When Cr3GeN (P-421m) is calculated with r2SCAN meta-GGA, the reflectivity at 450 nm is 44 %, the reflectivity at 550 nm is 47 %, the reflectivity at 633 nm is 49 % and the reflectivity at 650 nm is 49 %.
When monoclinic Fe₅Co₃NiPd (Cm, no. 8) (under uniaxial strain of +0.75% in the [010] direction) is calculated with GGA-PBEsol, the unit-cell parameter a is 11.72 Å, the unit-cell parameter b is 4.071 Å, the c-axis lattice parameter is 4.959 Å, the D_calc is 8.973 g/cm^3, the mean NN distance is 2.389 Å and the minimum distance from Pd to its nearest neighbors is 2.472 Å.
We ran r2SCAN+U+rVV10 on trigonal NbVCl₆ (P-31m, no. 162) and found that its in-plane electron effective mass m*ab is 5.7 m₀ and its electron effective mass me* along the c direction is 6.0 m₀.
When tetragonal Sc₄HfPt₅ (P4/mmm, no. 123) is calculated with r2SCAN meta-GGA, the principal EFG component Vzz at the Hf site is 2.43 ×10²¹ V/m², the asymmetry parameter η of the Hf EFG tensor is 0.00, the magnitude of e²qQ/h at the Hf site is 198 MHz and the highest zero-field quadrupole resonance frequency of the Hf nuclei is 42.4 MHz.
When rhombohedral Ge₂TeSe (R-3m, no. 166) is calculated with r2SCAN meta-GGA, the percentage lattice strain Δa/a at 1% volume dilatation is 0.33 and the Δc/c0 in percent at a ΔV/V0 of 1% is 0.34.
When trigonal YScC (P3m1, no. 156) is calculated with r2SCAN+rVV10, the layer thickness z_max − z_min from atomic coordinates is 2.52 Å, the lattice strain on going from bulk to free-standing monolayer is 0.5 %, the centre-to-centre layer separation in the crystal is 5.94 Å and the shortest interlayer contact distance d_min is 3.91 Å.
We ran r2SCAN+U on rhombohedral Mn₃W(PO₄)₆ (R3, no. 146) and found that its B0 is 73 GPa.
We ran r2SCAN meta-GGA on Ti4Mo2Al3 (C2/m) and found that its 46 component of the elastic stiffness tensor in Voigt notation is 14.8 GPa.
When MnZn3O4 (P-43m) is calculated with r2SCAN meta-GGA, the average volume per atom is 12.1 Å^3/atom.
We ran Eliashberg theory (on r2SCAN's linear response, with PBEsol's spin-orbit correction) on Ta4MoC4 (I4/m) (spin-orbit: if heavy) and found that its Tc (isotropic Migdal–Eliashberg) is 0.6 K, its Tc (anisotropic Eliashberg, r2SCAN, any SOC correction included) is 0.7 K, its dimensionless e-ph coupling constant is 0.42, its r2SCAN logarithmically averaged phonon energy ħω_log, with the spin-orbit coupling correction if any is 24.5 meV, its Sommerfeld constant from r2SCAN with any spin-orbit coupling correction included is 7.44 mJ/(mol K²) and its r2SCAN London penetration depth λL in the clean limit, including any SOC correction is 62 nm.
When monoclinic BaTa₁₂S₈ (C2, no. 5) is calculated with r2SCAN meta-GGA, the average volume per atom is 20.5 Å^3/atom.
We ran MACE-MPA-0 (machine-learned potential) on tetragonal Ti₄WIn₃ (P4/mmm, no. 123) and found that its Voigt–Reuss–Hill shear modulus is 48.80 GPa, its isotropic Young's modulus in the Voigt–Reuss–Hill (VRH) scheme is 128.1 GPa, its C11 is 172.2 GPa, its C12 is 90.45 GPa, its C13 is 95.31 GPa and its C33 is 127.1 GPa.
When triclinic C₁₈H₃₂O₂₂Y₂ (P-1, no. 2) is calculated with r2SCAN+rVV10, the minimum hydrogen–oxygen bond distance d_min is 0.97 Å, the minimum hydrogen–carbon bond distance d_min is 1.08 Å, the minimum carbon–oxygen bond distance d_min is 1.26 Å and the minimum yttrium–oxygen bond distance d_min is 2.32 Å.
We ran r2SCAN meta-GGA on MnSiB (P21/m) and found that its electronic density of states at the Fermi level N(EF) is 0.10 per eV per atom.
We ran r2SCAN meta-GGA on triclinic AgBi₃O₂(PO₄)₂ (P1, no. 1) and found that its P 3p orbital occupancy per atom is 1.0, its centroid of the occupied P 3p PDOS (E_VBM = 0) is -6.04 eV, its O 2p orbital occupancy per atom is 5.0 and its centroid of the occupied O 2p PDOS (E_VBM = 0) is -3.69 eV.
We ran r2SCAN meta-GGA on orthorhombic Mg₇SiN₆ (Ibam, no. 72) and found that its average volume per atom is 11.3 Å^3/atom.
When cubic RhIn₂ (Fm-3m, no. 225) is calculated with rSCAN, the near-Fermi-level density of states (DOS, window half-width ≈ 0.2 eV) is 0.495 states/eV per atom and the mean Fermi speed is 8.898 10⁵ m/s.
We ran r2SCAN meta-GGA on monoclinic Hf₂CoRhAs₂ (Pm, no. 6) and found that its mean Hf Bader volume is 13.9 Å³, its mean Co Bader volume is 14.2 Å³, its mean Rh Bader volume is 19.2 Å³ and its mean As Bader volume is 21.1 Å³.
We ran HSE06 + SOC on Zr2NiAs2 (P63/mmc) and found that its undoped electrical conductivity over relaxation time along the a axis at room temperature is 130 ×10¹⁸ per Ω m s, its undoped electrical conductivity over relaxation time along the a axis at 600 K is 130 ×10¹⁸ per Ω m s, its undoped electrical conductivity over relaxation time along the a axis at 900 K is 130 ×10¹⁸ per Ω m s, its intrinsic σ/τ along c at room temperature is 130 ×10¹⁸ per Ω m s, its intrinsic σ/τ along c at 600 K is 130 ×10¹⁸ per Ω m s and its intrinsic σ/τ along c at 900 K is 140 ×10¹⁸ per Ω m s.
When the (010) surface plane of monoclinic CuAu₂F₈ (P2₁/c, no. 14) (top layer F, then Au, from the bulk band edges) is calculated with HSE06 hybrid DFT, the surface IP is 11.03 eV.
We ran r2SCAN+rVV10 on InTeS (P21/c) and found that its ΔE_hull is 58 meV atom⁻¹, its E_coh is 3.24 eV/atom, its D_calc is 5.50 g/cm^3 and its formation energy per atom including spin-orbit coupling is -0.493 eV/atom.
When La3PtCu2In3 (P-62m) is calculated with r2SCAN meta-GGA, the average partial charge on lanthanum by Bader partitioning is 1.36 e, the average partial charge on platinum by Bader partitioning is -1.53 e, the average partial charge on copper by Bader partitioning is -0.97 e and the average partial charge on indium by Bader partitioning is -0.20 e.
We ran r2SCAN meta-GGA on tetragonal Ba₂Au₄In₃Ge (P-4m2, no. 115) and found that its principal EFG component Vzz at the Ba site is -1.35 ×10²¹ V/m², its asymmetry parameter η of the Ba EFG tensor is 0.76, its magnitude of e²qQ/h at the Ba site is 7.73 MHz, its highest zero-field quadrupole resonance frequency of the Ba nuclei is 4.22 MHz, its principal EFG component Vzz at the Ge site is -6.32 ×10²¹ V/m² and its asymmetry parameter η of the Ge EFG tensor is 0.00.
When Cl (Cmce) (at 3 GPa) is calculated with GW (G0W0@HSE06), the theoretical direct band gap is 6.135 eV.